Calculated properties

HfMn₂Al₅ (I4/mmm) / DFT (r2SCAN) / average interband dielectric loss factor ε″ over the 800–2500 nm band 34
TaVMo₆ (P4/mmm) / DFT (r2SCAN) / average interband dielectric loss factor ε″ over the 800–2500 nm band 36
TaSn2 (Fddd) / DFT (r2SCAN) / average interband dielectric loss factor ε″ over the 800–2500 nm band 34
TiPd2Cu (Pmmn) / DFT (r2SCAN) / average interband dielectric loss factor ε″ over the 800–2500 nm band 26
NiAu₅Zn₄ (P4/mmm) / DFT (r2SCAN) / average interband dielectric loss factor ε″ over the 800–2500 nm band 37
HfIr₃Al₂ (P4/mmm) / DFT (r2SCAN) / average interband dielectric loss factor ε″ over the 800–2500 nm band 9.4
In₄SnTe₅ (I4/mmm) / r²SCAN+rVV10 / average interband dielectric loss factor ε″ over the 800–2500 nm band 17
Mg₂PdSn₂ (C2/m) / DFT (r2SCAN) / average interband dielectric loss factor ε″ over the 800–2500 nm band 31
Zr2Rh (I4/mmm) / DFT (r2SCAN) / average interband dielectric loss factor ε″ over the 800–2500 nm band 42
NbWMo₂ (P4/mmm) / DFT (r2SCAN) / average interband dielectric loss factor ε″ over the 800–2500 nm band 29
MgZr₉In₂ (P4/mmm) / DFT (r2SCAN) / average interband dielectric loss factor ε″ over the 800–2500 nm band 51
TaPd2 (Immm) / DFT (r2SCAN) / average interband dielectric loss factor ε″ over the 800–2500 nm band 22